DFT results

Calculations on a Ge_Zr-Sr_Zr pair in monoclinic zirconium oxide in P2₁/c, #14 with r2SCAN (remark: the host may rearrange around Ge_Zr–Sr_Zr(0)) yield a metastable trap level Et − Ev (1−/0) of 0.77 eV.

With r2SCAN, we obtain for Ba₂AgAu₃In₄ in P4̄m2, #115 an interband contribution to ε2 at 3 eV of 5.6 and an interband contribution to ε2 at 5 eV of 5.9.

Calculations on Rb₂CeTe₃ in C2/m, #12 with r²SCAN shifted to the HSE06 gap+SOC yield a long-wavelength index of refraction of 2.60, a high-frequency relative permittivity of 6.75, a n at 589 nm of 2.47, a long-wavelength Δn of 0.279, a 589 nm birefringence of 0.041 and an absorption threshold for vertical transitions at α = 1 μm⁻¹ of 1.32 eV.

With r²SCAN+U, we obtain for a (1 0 0)-oriented surface of laihunite (Fe₃Si₂O₈) (terminated by O over FeSiO₂, from the bulk band edges) a surface electron affinity (EA) of 5.5 eV.

Calculations on TiAu4In in Pmmm with r2SCAN yield a Bader volume averaged over Ti sites of 10.3 Å3, a Bader volume averaged over Au sites of 20.4 Å3 and a Bader volume averaged over In sites of 15.6 Å3.

With r2SCAN, we obtain for Y₂Pt₄Zn₃Al in P4̄m2, #115 an interband contribution to ε2 at 3 eV of 8.3 and an interband contribution to ε2 at 5 eV of 6.0.

With r2SCAN, we obtain for amorphous Ti39Al37Hf24 oxide (remark: a learned potential made the glass) a zero-frequency dielectric constant of 17.000.

Calculations on YRhC₂ in Amm2, #38 (ε_[010] = -2%, uniaxial) with r²SCAN+D3(BJ)-ATM+SOC (remark: doubtful) yield a ⟨vF⟩ of 3.613 10⁵ m/s.

With r²SCAN+D3(BJ), we obtain for Zr₂Pt₂Se₇Te in P3m1, #156 (ε_[11̄00] = +1.5%, uniaxial) a density of states N(E) averaged over approximately EF ± 0.4 eV of 0.208 states/eV per atom, a strain energy Es of 1.883 meV/atom and a tension-positive uniaxial stress of 1.677 GPa.

Calculations on C₁₄H₁₀F₂N₂ in P2₁/c, #14 with r²SCAN+rVV10 yield a C46 of 4.9 GPa.

With r²SCAN+rVV10, we obtain for Au2MoO4(CO2) in I-42m a density ρ of 6.13 g cm⁻³, a ΔE vs. competing phases of 168 meV/atom and a cohesive energy Ec of 4.96 eV per atom.

Calculations on Mg₃ZnSe₂Te₂ in Amm2, #38 with MN15-L yield a me* of 0.22 m_e.

With r²SCAN+SOC, we obtain for full-Heusler Ru₂TiSi (remark: The undoped crystal's own electrons and holes change the coefficient by 10 μV/K or more up to 10¹⁹ per cm³ at 300 K, up to 10¹⁹ at 600 K and up to 10²⁰ at 900 K, and the second set's often at heavier doping and lower temperature too. Those values hang on the gap, and on giving electrons and holes the same relaxation time. HSE06 gives these bands a gap of 0.71 eV) an intrinsic carrier concentration at 300 K of 2.5e+18 per cm³, an intrinsic carrier concentration at 600 K of 1.6e+19 per cm³ and an intrinsic carrier concentration at 900 K of 4e+19 per cm³.

With r2SCAN, we obtain for Sc₄Mg₅Ag in P4/mmm, #123 a C11 of 71.1 GPa, a C12 of 43.9 GPa, a C13 of 47.8 GPa, a C33 of 64.1 GPa, a C44 of 54.1 GPa and a C66 of 53.1 GPa.

With r2SCAN, we obtain for a (1 1 1)-oriented surface of cementite (triiron carbide) a workfunction of 4.2 eV.

With r2SCAN, we obtain for Cu₂InSnS₄ in I4̄2m, #121 a density of states at the Fermi level of 0.38 per eV per atom.

Calculations on Cl_Ga[0] in gallium(I) chloride in C2/m, #12 (calculated in a cell of 32 atoms) with LDA yield a calculated highest occupied to lowest unoccupied eigenvalue gap of 0.000 eV.

With r²SCAN+rVV10, we obtain for Ag₂MgSnSe₄ in I4̄, #82 an electron effective mass mn* (density of states) of 0.12 m_e, a conduction band effective density of states Nc at 300 K of 1.1e+18 per cm³, an energy separation between the two lowest conduction bands of 1.81 eV, an effective mass of holes of 0.75 m_e, a mh* (DOS) of 0.84 m_e and an effective DOS Nv (T = 300 K) of 1.9e+19 per cm³.

With r²SCAN+rVV10, we obtain for BeMg3S4 in I-42m an atomic volume of 20 Å³ per atom.

With r2SCAN, we obtain for CrPd₉Sn₂ in P4/mmm, #123 a calculated E_gap with SO coupling of 0.00 eV.

Calculations on CaVCrB₆ in Imm2, #44 (+1.6% (001) biaxial strain, out-of-plane dimension fixed) with PBEsol yield a density of states N(E) averaged over approximately EF ± 0.2 eV of 0.399 states/eV per atom, a strain energy Es of 7.241 meV/atom and a mean in-plane stress (negative in compression) of 7.512 GPa.

With r²SCAN+U, we obtain for CeV₂O₅ in Cmcm, #63 a largest spin magnetic moment in an atom-centered sphere of 1.16 Bohr magnetons and a min E(other magnetic orders) − min E(altermagnetic orders) of -55 meV per magnetic atom.

With r²SCAN+rVV10 and r²SCAN, we obtain for In2S5 in Cc a Fröhlich coupling constant α for electrons of 1.58, an electron polaron binding energy Ep of 29 meV, an electron polaron effective mass of 0.44 m_e and an average LO phonon energy of 18 meV.

With HSE06, we obtain for Br_O in a-SnO (atomic ratio Sn:O = 33.3:66.7) (remark: this method failed its lab check; a learned potential made the glass; only 3 of 6 sites gave a value; often metastable; the carrier often lies away from the defect) a std. dev. of the +1/-1 charge transition level (above VBM, over sites) of 0.19 eV.